Calculated properties

HSE06 predicts that palladium substituting for silicon (Pd_{Si}) in non-crystalline Si33.33O66.67 (remark: this method missed its lab check; a learned potential made the glass; HSE06 spreads holes too much in silica) has a site-to-site standard deviation of the vertical transition level (+1 → 0) relative to the valence band maximum of 0.41 eV, a site-to-site standard deviation of the vertical transition level (0 → -1) relative to the valence band maximum of 0.32 eV, a site-to-site standard deviation of the vertical transition level (-1 → 0) relative to the valence band maximum of 0.13 eV, a site-to-site standard deviation of the vertical transition level (-1 → -2) relative to the valence band maximum of 0.17 eV and a site-to-site standard deviation of the vertical transition level (-2 → -1) relative to the valence band maximum of 0.48 eV.

HSE06 predicts that yttrium substituting for tin (Y_{Sn}) in non-crystalline Zn20Sn20O60 (remark: this method missed its lab check; a learned potential made the glass) has a site-to-site standard deviation of the vertical transition level (0 → -1) relative to the valence band maximum of 0.26 eV.

HSE06 predicts that carbon substituting for nitrogen (C_{N}) in non-crystalline Hf18.18Si18.18O45.45N18.18 (remark: this method missed its lab check in oxides; a learned potential made the glass; only 2 of 6 sites gave a value) has a site-to-site standard deviation of the vertical transition level (+1 → 0) relative to the valence band maximum of 1.44 eV.

HSE06 gives P on O's site in amorphous LaAlO3 (remark: this method missed its lab check; a learned potential made the glass; only 3 of 6 sites gave a value) a site-to-site standard deviation of the vertical transition level (+1 → 0) relative to the valence band maximum of 0.15 eV.

HSE06 gives As on O's site in amorphous ZrO2 (remark: this method missed its lab check; a learned potential made the glass; only 3 of 6 sites gave a value) a site-to-site standard deviation of the vertical transition level (+1 → 0) relative to the valence band maximum of 0.07 eV.

HSE06 gives interstitial N in amorphous ZrSiO4 (remark: this method missed its lab check; a learned potential made the glass) a site-to-site standard deviation of the vertical transition level (+1 → 0) relative to the valence band maximum of 0.62 eV, a site-to-site standard deviation of the vertical transition level (0 → +1) relative to the valence band maximum of 0.44 eV, a site-to-site standard deviation of the vertical transition level (0 → -1) relative to the valence band maximum of 0.32 eV, a site-to-site standard deviation of the vertical transition level (-1 → 0) relative to the valence band maximum of 0.41 eV, a site-to-site standard deviation of the vertical transition level (-2 → -1) relative to the valence band maximum of 0.41 eV and a site-to-site standard deviation of the vertical transition level (-2 → -3) relative to the valence band maximum of 0.63 eV.

HSE06 gives C on O's site in amorphous Ta2O5 (remark: this method missed its lab check; a learned potential made the glass; only 3 of 6 sites gave a value) a site-to-site standard deviation of the vertical transition level (+2 → +1) relative to the valence band maximum of 0.12 eV.